Simulation summary

Compound; Symmetry; Theory; DOS at the Fermi level [per eV per atom]
CrTeSe₄; C2/m, monoclinic; r2SCAN+rVV10; 0.15
GaCuPtMg; F-43m, cubic; r2SCAN; 0.28